Calculated properties

Calculations on the (111) surface of YPt3P (P4mm) with RPBE yield a RPBE-calculated hydrogen adsorption energy ΔE_H* of -0.18 eV.
With RPBE, we obtain for a (101)-oriented cementite-type Pd3P surface a RPBE-calculated hydrogen adsorption energy ΔE_H* of -0.239 eV, a ΔE_CO* (RPBE) of -1.24 eV and an E_ads(H) − E_ads(CO) (RPBE) of 1.00 eV.
Calculations on the (102) surface of Zn3BeS4 (I-42m) with RPBE yield a RPBE-calculated hydrogen adsorption energy ΔE_H* of 1.79 eV.
With RPBE, we obtain for the (010) surface of Ba3Cd2Sn3 (Cmcm) a RPBE-calculated hydrogen adsorption energy ΔE_H* of 0.13 eV.